VSbTe₄ (C2/m)
functional: r²SCAN+rVV10
net magnetic moment of the monolayer: 1.51 μB per formula unit
monolayer thickness t (top to bottom atomic plane): 3.45 Å
single-layer strain on separation from the parent crystal: -0.9 %
interlayer distance in the bulk crystal: 6.55 Å
d_min (interlayer, atom to atom): 3.82 Å

C₁₄H₁₈CuMo₄N₁₀O₁₃ (P-1)
functional: r²SCAN+rVV10
net magnetic moment of the monolayer: 1 μB per formula unit
monolayer thickness t (top to bottom atomic plane): 14.95 Å
interlayer distance in the bulk crystal: 9.84 Å
d_min (interlayer, atom to atom): 2.24 Å

CaMn₃Br₈ (R-3m)
functional: r²SCAN+U+rVV10
net magnetic moment of the monolayer: 15 μB per formula unit
monolayer thickness t (top to bottom atomic plane): 3.09 Å
single-layer strain on separation from the parent crystal: 0.0 %
interlayer distance in the bulk crystal: 6.28 Å
d_min (interlayer, atom to atom): 3.86 Å